PBE+D3 predicts that RbSn2Br5 [I4/mcm, No. 140] has a unit cell volume (Z = 4) of 1019 Å³ and a volume per atom of 31.84 Å³.
PET-OMAD-S (machine-learned potential) predicts that ordered GaAs0.8Sb0.2 [R3m, No. 160] has a cell volume V (hexagonal axes, 30 atoms) of 714.8 Å³ and a volume per atom of 23.83 Å³.
SOGGA11 gives Na2AcBiSe4 [P2/m] a unit cell volume (8 atoms) of 235.6 Å³ and a volume per atom of 29.45 Å³.
r2SCAN gives Mg3PdGa [Pm, No. 6] a unit cell volume (10 atoms) of 184.4 Å³.
HSE12s gives Ba2Br5 [Ibam] a unit cell volume of 925.7 Å³, a number of atoms in the cell of 28 and a volume per atom of 33.06 Å³.
r2SCAN gives IrSi3P3 [Cmc21] a unit cell volume (28 atoms) of 470.7 Å³.
r²SCAN+U gives Rb2NaCeCl6 [Fm-3m, No. 225] a unit-cell volume of 1284 Å³, a number of atoms in the cell of 40 and a volume per atom of 32.11 Å³.
Stillinger-Weber (force field) predicts that HgZnS2 [P63mc, No. 186] has a cell volume V of 178.5 Å³ and a number of formula units Z of 2.
r2SCAN gives Co3H [P63/mmc, No. 194] a unit cell volume (Z = 2) of 67.60 Å³.
B1WC gives Zn2GeO4 [I-42m] a unit cell volume of 181.8 Å³ and a number of atoms in the cell of 14.
r2SCAN predicts that YbAl2 [Fd-3m] has a unit-cell volume of 479.3 Å³ and a number of formula units Z of 8.
MACE-MPA-0 (machine-learned potential) predicts that TiO [Fm-3m, No. 225] has a volume of the conventional unit cell (8 atoms) of 77.29 Å³.
PBEsol gives W2Mo8Cr [C2/m, No. 12] a volume of the unit cell (Z = 2) of 331.3 Å³ and a volume per atom of 15.06 Å³.
HSE06+D3 gives chalcopyrite AuInTe2 a unit cell volume (16 atoms) of 506.2 Å³.
HSE06 predicts that K2SeO3 [P-3] has a unit cell volume (12 atoms) of 232.7 Å³ and a volume per atom of 19.39 Å³.
r2SCAN predicts that ReAlSi [Fmm2] has a cell volume of 483.5 Å³ and a number of formula units Z of 12.
r2SCAN predicts that Fe6Co5Ni [Immm] has a unit cell volume (Z = 2) of 274.6 Å³.
MACE-MPA-0 (machine-learned potential) gives Li2CdSiSe3Te [Cm] a conventional cell volume of 419.5 Å³ and a number of atoms in the cell of 16.
r²SCAN+rVV10 gives CsBiSnI6 [P312] a volume of the unit cell (9 atoms) of 449.4 Å³ and a volume per atom of 49.93 Å³.
vdW-DF3-opt1 gives ordered ZrTe0.75Se0.25 [I4mm, No. 107] a unit cell volume of 376.0 Å³ and a number of atoms in the cell of 16.
PBEsol predicts that La3TiAl2O9 [Cmmm] has a cell volume (30 atoms) of 334.9 Å³.
PET-OMAD-S (machine-learned potential) gives Cd4Ge4As7P [R3m, No. 160] a volume of the conventional unit cell (hexagonal axes) of 1216 Å³ and a number of formula units Z of 3.
r2SCAN gives InPO4 [I41/amd, No. 141] a volume of the conventional unit cell (24 atoms) of 265.2 Å³ and a volume per atom of 11.05 Å³.
EAM (force field) gives NiCu2 [I4/mmm, No. 139] a cell volume V of 69.21 Å³ and a number of atoms in the cell of 6.
r²SCAN+rVV10 predicts that ReMo2Se2Te4 [P-6m2] has a unit cell volume (9 atoms) of 224.4 Å³.
PET-OMat-S (machine-learned potential) gives Pd9NiIn2 [P4/mmm, No. 123] a unit-cell volume of 188.7 Å³ and a number of atoms in the cell of 12.
EAM (force field) gives TaW7 [Cmmm, No. 65] a cell volume V (16 atoms) of 257.1 Å³ and a volume per atom of 16.07 Å³.
PET-OMAD-S (machine-learned potential) predicts that CuZnAl4 [I422] has a volume of the unit cell (12 atoms) of 182.7 Å³.
LDA predicts that NpCuTe2 [P21/c] has a unit cell volume (Z = 4) of 370.5 Å³.
r2SCAN predicts that Pt2Ag [I4/mmm, No. 139] has a volume of the unit cell (6 atoms) of 95.22 Å³.
MACE-MPA-0 (machine-learned potential) gives Hf4RhAg [P4/mmm, No. 123] a cell volume of 118.0 Å³ and a number of atoms in the cell of 6.
rev-vdW-DF2 predicts that PtNb2S6 [P1, No. 1] has a unit cell volume (Z = 2) of 347.0 Å³.